{"formula": "Nb₂AlN", "sg": "R-3m", "xc": "PBEsol", "unit cell volume (hexagonal axes) [Å³]": 167.3, "number of atoms in the cell": 12}
{"formula": "Ta₂MoSi₂", "sg": "P4/mbm", "xc": "mBEEF", "volume of the unit cell (10 atoms) [Å³]": 148.4, "volume per atom [Å³]": 14.84}
{"formula": "Sc₃Ru₂Pt", "sg": "P4/mmm", "xc": "PBEsol", "unit cell volume (6 atoms) [Å³]": 97.53, "volume per atom [Å³]": 16.25}
{"formula": "TiRe2", "sg": "P63/mmc", "xc": "PET-OMat-S (machine-learned potential)", "cell volume (12 atoms) [Å³]": 196.7, "volume per atom [Å³]": 16.39}